According to r2SCAN+U, Rb2GeO3 [C2/c] has a density of 4.77 g/cm³.
According to r2SCAN+rVV10, BiSbIBr [C2/m] has a density of 5.99 g/cm³, an energy above competing phases of 33 meV/atom and a cohesive energy of 2.48 eV/atom.
At the TPSS level, boron nitride [F-43m] (uniaxial strain ε = +2.4% along [110]) shows an electron effective mass of 0.38 m_e.
According to PET-OMAD-S (machine-learned potential), magnesium diboride [P6/mmm] (in the unit cell of LuB2) has a lowest optical phonon at the zone centre (negative if imaginary) of 243.5 cm⁻¹.
According to Stillinger-Weber (force field), the mercury zinc sulfide HgZn2S3 [P3m1] has a shear modulus (Hill average) of 27.02 GPa, a Young's modulus (Hill average) of 73.36 GPa, an elastic constant C11 of 128.7 GPa, an elastic constant C12 of 66.12 GPa, an elastic constant C13 of 64.00 GPa and an elastic constant C33 of 126.5 GPa.
According to HSE, KLuZnSe3 [Cmcm] has a calculated band gap of 3.12 eV.
According to GGA-PBEsol, the Hf-Pd compound Hf2Pd [I4/mmm] (in the unit cell of Hf2Au) has a density of states within about 0.2 eV of the Fermi level of 0.773 states/eV per atom, a mean Fermi velocity of 3.840 10⁵ m/s, a Drude plasma energy (mean over directions) of 4.447 eV, a Drude plasma energy (in the basal plane) of 4.282 eV, a Drude plasma energy (along c) of 4.760 eV and a resistivity times mean free path, ρλ (mean over directions) of 12.04 10⁻¹⁶ Ω m².
According to r²SCAN, Mg4GeSi [P4/mmm] has a bulk modulus of 57 GPa.
According to r2SCAN+rVV10, Sr3NbAs3O [Pnma] has a density of 4.48 g/cm³, an energy above competing phases of -47 meV/atom and a cohesive energy of 4.76 eV/atom.
At the r²SCAN level, CoTcO3 [R3c] shows a formation energy of -1.44 eV/atom.
At the r²SCAN level, langasite [P3] shows a magnetic moment of 0.00 μB/atom.
At the HSE level, the sodium bismuth hafnium oxide NaBiHf2O6 [C2/m] shows a calculated band gap of 4.31 eV.
At the r2SCAN+U fit to orders level, schafarzikite-type CoAs2O4 (transition: Néel) shows a mean-field Néel temperature by the fit to orders of 80 K, a Curie-Weiss temperature by the fit to orders of 37 K, a magnon bandwidth by the fit to orders of 24 meV and a magnon speed by the fit to orders of 2.9 km/s.
According to HSE, PSCl [Ama2] has a calculated least direct gap of 3.59 eV.
At the r²SCAN level, the thallium indium fluoride Tl3In2F7 [Amm2] shows a volume of 18.6 Å³/atom.
According to GGA-PBEsol, TiRuCN [P3m1] has a lowest optical phonon at the zone centre (negative if imaginary) of 53.24 cm⁻¹.
At the GGA-PBEsol level, the Ta-W-Mo compound TaWMo2 [P2/m] shows a volume of 15.9 Å³/atom.
According to GGA-PBEsol, B2 TaMo has a density of 14.08 g/cm³, a mean distance to the nearest neighbour of 2.768 Å, a lattice constant a of 3.196 Å and a mean distance from the Ta site to its 8 nearest neighbours of 2.768 Å.
At the r²SCAN level, the lanthanum cobalt oxide La8CoO [P-3m1] shows a formation energy of -0.57 eV/atom.
At the GGA-PBEsol level, gallium tribromide [R-3c] (remark: without LO-TO splitting) shows a highest zone-center phonon of 201 cm-1.
At the GGA-PBE level, the Li-Co-Ga compound LiCo2Ga4 [I4/mmm] shows a density of 6.94 g/cm³, an energy above competing phases of 51 meV/atom, a cohesive energy of 3.39 eV/atom and a states at Fermi level of 0.63 per eV per atom.
At the r²SCAN level, the Mo-Ir-Sn compound Mo3Ir4Sn8 [P-3m1] (remark: the magnetic order is undecided) shows a largest atomic moment of 0.76 μB, a magnetisation of 0.06 T and a size of the spin polarisation at Fermi level of 21 %.
According to PET-MAD-S 1.6 (machine-learned potential), cotunnite-type barium fluoride has a formation energy of -4.21 eV/atom. Experimentally, BaF2 (Fm-3m) has a formation enthalpy of -1207.1 kJ/mol (298 K).
According to GGA-PBEsol, VNbCN [Pmm2] has a volume of 9.8 Å³/atom.